Calculated properties

r2SCAN+U predicts that AcCrTeO6 (space group P312) has an electrons per atom (filled shells, Cr 3d) of 4.1, a band centre from the valence band top (filled shells, Cr 3d) of -1.86 eV, an electrons per atom (filled shells, Ac 6d) of 0.9, a band centre from the valence band top (filled shells, Ac 6d) of -3.64 eV, an electrons per atom (filled shells, Ac 5f) of 0.4 and a band centre from the valence band top (filled shells, Ac 5f) of -2.97 eV.
DFT-PBEsol predicts that Sr₂HfZr₂O₈ (space group C2/m) has a calculated band gap of 3.99 eV.
DFT-r2SCAN gives NaAcO₂ (space group I4₁/amd) a calculated least direct gap of 2.71 eV and a calculated band gap with spin-orbit coupling of 2.41 eV.
r2SCAN with HSE06 band edges predicts that Yb3Si5 on Ge(001) has an electron barrier of 0.25 eV and a hole barrier of 0.40 eV.
r2SCAN+rVV10 with HSE06 band edges predicts that cubic GeTe (111) on rhombohedral BaTiF₆ (112̄0) has a valence offset (film less substrate) of 6.20 eV and a conduction offset (film less substrate) of -0.15 eV.
r2SCAN+U predicts that Ca₃Fe₂W₂O₁₂ (space group R3m) has a sizes of spin moments (with spin-orbit coupling, Fe) of 3.97 μB.
DFT-r2SCAN predicts that the (101̄0) facet of ScZr₃Ru₄ (space group R3̄m) (6.6 Å film) has a density of states within about 0.2 eV of the Fermi level of 0.720 states/eV per atom.
HSE06+BSE gives CdBe₃S₃Se (space group Pmm2) (-1.5% uniaxial strain along [100]) a refractive index at 589 nm with excitons of 2.521.
DFT-PBEsol gives Ta₂Ni₄Al₃Ge₃ (space group I4/mmm) a volume of 13.3 Å³ per atom.
r2SCAN+U predicts that GdMnTeO₆ (space group C2/c) has a mean spins with what they induce (Gd) of 7 μB and a mean spins with what they induce (Mn) of 4 μB.
DFT-PBEsol gives TbMn₆Ge₆ (space group P6/mmm) a plasma energy (carriers by spin, each) of 1.1 eV, a states at Fermi level (carriers by spin, each) of 0.17 per eV per atom, an electron phonon coupling lambda (carriers by spin, each) of 0.16 and a transport electron phonon coupling (carriers by spin, each) of 0.15.
DFT-r2SCAN predicts that Y₂Zr₂O₅Se₂ (space group I4/mmm) has an electron density of states mass of 1.6 m_e, an effective density of conduction states at 300 K of 5.1e+19 per cm³, a distance to the next conduction band of 0.02 eV, a hole mass of 0.73 m_e, a hole density of states mass of 2.2 m_e and an effective density of valence states at 300 K of 8.2e+19 per cm³.
DFT-HSE06 gives (H₃O)Fe(H₅O₂)F₅·2H₂O (space group Pc) a calculated least direct gap of 5.21 eV.
r2SCAN+SOC gives electron carriers in TbN (space group Fm3̄m) (remark: The undoped crystal's own electrons and holes change the coefficient by 10 μV/K or more up to 10¹⁹ per cm³ at 600 K and up to 10¹⁹ at 900 K, and the second set's often at heavier doping and lower temperature too. Those values hang on the gap, and on giving electrons and holes the same relaxation time. r2SCAN usually makes a gap too narrow. In the DFT code and without spin-orbit coupling, HSE06 gives these bands a gap of 0.79 eV) a Seebeck coefficient at 300 K (doping 1e+18 per cm³) of -406 μV/K, a Seebeck coefficient at 300 K (doping 1e+19 per cm³) of -216 μV/K and a Seebeck coefficient at 300 K (doping 1e+20 per cm³) of -73 μV/K.
r2SCAN+rVV10 predicts that Ag(BF4)2 (space group C2/m) has a net magnetic moment of 0.09 μB per atom.
r2SCAN+rVV10 gives SrCuSb (space group P6̄m2) a unscreened plasma energy of free electrons of 1.95 eV, a least unscreened plasma energy over polarisations of 1.45 eV, a lowest plasmon of 0.68 eV, a width of clear window above plasmon of 0.85 eV, a sunlight absorbed by an opaque piece of 63 % and a daylight through a 10 nm film of 22 %.